First-principles data

Compound; Space group; Case; Functional; Remark; Result; measured
Ba2Mg3AlGe4; P-4m2; -; DFT (r2SCAN); -; "magnitude of e²qQ/h at the Al site 0.467 MHz; maximum aluminum nuclear quadrupole resonance (NQR) frequency 0.140 MHz"; -
Ho-123 (Ba2HoCu3O7); -; -; DFT (r2SCAN); -; bulk modulus B 128 GPa; bulk modulus = 167 GPa (powder, oxygen-deficient O7-δ, high-pressure X-ray diffraction)
barium hexafluorotitanate; R-3m; Ga incorporated on the Ti sublattice, at the chemical potential limit most favorable to the defect; r2SCAN with HSE06 band edges; further charges may be stable; "formation energy (charge 0, Fermi level at VBM) 0.72 eV; formation energy (charge -1, Fermi level at VBM) 3.33 eV"; -
Lu2ZrO5; C2/c; (10-1)-oriented surface; DFT (r2SCAN); may be polar; surface energy σ 1.95 J/m2; -
ScZr3O; Pm-3m; (211) surface; DFT (r2SCAN); -; surface energy σ 1.72 J/m2; -
Sc6In2O; Fm-3m; (110)-oriented surface, top layer a half-occupied layer of Sc, then Sc2In2O; DFT (r2SCAN); -; surface energy σ 1.33 J/m2; -
alpha-quartz GeO2; P3121; Si on Ge's site next to interstitial H; hybrid DFT (HSE06); -; pairing energy (positive = bound) for Si_Ge^0 + H_i^+1 ⇌ (Si_Ge–H_i)^+1 -0.05 eV; -
Sc3CoAl3Sn2; P-62m; (10-10)-oriented surface, film 12.0 angstroms in thickness; hybrid DFT (HSE06); doubtful: it includes the strain energy of another functional's geometry; surface energy σ 1.14 J/m2; -
beta-cadmium orthotellurate; -; negative charge carriers (e⁻); r2SCAN+SOC; -; "thermoelectric power at 600 K and a carrier density of 1e+18 cm⁻³ -404 uV/K; thermoelectric power at 600 K and a carrier density of 1e+19 cm⁻³ -213 uV/K; thermoelectric power at 600 K and a carrier density of 1e+20 cm⁻³ -71 uV/K"; -
USb2S6; C2/m; -; r2SCAN+rVV10; -; "energy above the convex hull 125 meV per atom; cohesive energy per atom 4.01 eV per atom; D_calc 4.77 g/cc; formation energy with SOC -0.685 eV per atom"; -
Ba2Cu2SbP; P-6m2; -; r2SCAN+rVV10; -; "abs. cross section per particle volume (small sphere in water, 400–700 nm) 13 μm²/μm³; abs. cross section per particle volume (small sphere in water, 700–1350 nm) 1.7 μm²/μm³"; -
BaCu2Zn5; Immm; -; DFT (r2SCAN); -; "plasma frequency 5.46 eV; Fermi-surface rms average of vF 6.43 ×10⁵ m/s; figure of merit ρ0λ 12.0 ×10⁻¹⁶ Ω m²; smallest principal plasma frequency 4.62 eV; max. plasma freq. 6.53 eV; resistivity–mean free path product along the best axis 8.88 ×10⁻¹⁶ Ω m²"; -
CrCo3As4; Pm; -; DFT (r2SCAN); -; "elastic shear modulus 71.8 GPa; Young's modulus (Y) 179 GPa; Poisson's ratio ν 0.24; D_calc 7.76 g/cc; inverse volume compressibility 113 GPa; universal anisotropy index A^U 0.57"; -
Rb2CaZnF6; Fm-3m; -; DFT (r2SCAN); -; "closest Zn–F contact distance 2.04 Å; closest Ca–F contact distance 2.23 Å; closest Rb–F contact distance 3.02 Å"; -
Sr4S3Se; P4/mmm; P = 0.5 GPa; DFT (r2SCAN); -; "lowest optical phonon frequency at Γ (imaginary shown as negative) 57.58 cm^-1; average high-frequency dielectric constant 4.395; directionally averaged long-wavelength refractive index 2.096; linear birefringence (e-ray index minus o-ray index) -0.002"; -
Sc3SbS; Pnma; -; r2SCAN+rVV10; -; ΔHf -1.39 eV per atom; -
MnTh2N3; Immm; -; DFT (r2SCAN); -; "Vzz(Mn) -3.31 ×10²¹ V/m²; manganese electric field gradient (EFG) asymmetry parameter 0.49; magnitude of e²qQ/h at the Mn site 26.4 MHz; maximum manganese nuclear quadrupole resonance (NQR) frequency 7.59 MHz; Vzz(Th) 6.67 ×10²¹ V/m²; thorium electric field gradient (EFG) asymmetry parameter 0.71"; -
RbVO2(SO4)·3H2O; P21; -; DFT (r2SCAN); -; "stiffness coefficient c11 142 GPa; stiffness coefficient c12 14.7 GPa; stiffness coefficient c13 25.1 GPa; stiffness coefficient c22 44.5 GPa; stiffness coefficient c23 17.9 GPa; stiffness coefficient c33 49.3 GPa"; -
C12H13N3O4; Cc; -; r2SCAN+rVV10; -; "average QTAIM atomic volume of C 10.1 Å^3; average QTAIM atomic volume of H 5.3 Å^3; average QTAIM atomic volume of O 16.4 Å^3; average QTAIM atomic volume of N 10.6 Å^3"; -
Au2Zn3Sn2; P63/mmc; -; DFT (PBEsol); -; near-Fermi-level density of states (DOS, window half-width ≈ 0.4 eV) 0.328 states/eV per atom; -
FeTiTaO6; P42nm; -; r2SCAN+U; -; "vibrational free energy at 50 K 69 meV per atom; vibrational free energy at 100 K 68 meV per atom; vibrational free energy at 200 K 60 meV per atom; vibrational free energy at 298 K 45 meV per atom; vibrational free energy at 600 K -37 meV per atom; vibrational free energy at 1000 K -201 meV per atom"; -
PdPt2Cu9; P4/mmm; -; DFT (r2SCAN); -; "Pd 4d orbital occupancy per atom 9.5; centre of gravity of the occupied Pd 4d states with respect to the Fermi energy -2.95 eV; Pt 5d orbital occupancy per atom 9.3; centre of gravity of the occupied Pt 5d states with respect to the Fermi energy -3.15 eV; Cu 3d orbital occupancy per atom 9.8; centre of gravity of the occupied Cu 3d states with respect to the Fermi energy -2.49 eV"; -
Ba3In2Si3; Cmcm; -; DFT (r2SCAN); -; maximum ρλ over the transport axes 117 ×10⁻¹⁶ Ω m²; -
Sc3Ru4In; R-3m; -; DFT (r2SCAN); -; "stiffness coefficient c11 249 GPa; stiffness coefficient c12 118 GPa; stiffness coefficient c13 111 GPa; stiffness coefficient c33 257 GPa; stiffness coefficient c44 72.0 GPa; stiffness coefficient c14 0.6 GPa"; -
HoAsS; Pnma; -; DFT (r2SCAN); -; "ε′(633 nm) -1.4; imaginary part of the dielectric function at 633 nm 13"; -
Sc4Pt5In; P4/mmm; (001) surface, ending in half a plane of In over Pt; DFT (r2SCAN); -; vacuum work function 3.97 eV; -
RbMnVCl6; C2; -; hybrid DFT (HSE06); -; calculated direct gap Eg^dir 2.69 eV; -
ReGe; P213; lattice parameters set to MnGe values; hybrid DFT (HSE06); -; calculated bandgap 0.00 eV; -
K6TcP4; P63mc; -; hybrid DFT (HSE06); -; calculated bandgap 0.00 eV; -
MgCu4Al8; I4/mmm; -; DFT (r2SCAN); -; "average QTAIM atomic volume of Mg 6.6 Å^3; average QTAIM atomic volume of Cu 19.3 Å^3; average QTAIM atomic volume of Al 13.5 Å^3"; -
CaMg3Ga4; P4/mmm; -; DFT (r2SCAN); -; "average QTAIM atomic volume of Ca 13.8 Å^3; average QTAIM atomic volume of Mg 7.0 Å^3; average QTAIM atomic volume of Ga 31.0 Å^3"; -
C12H32CuF2N4O4; P-1; -; r2SCAN+rVV10; -; volume 7.6 Å³/atom; -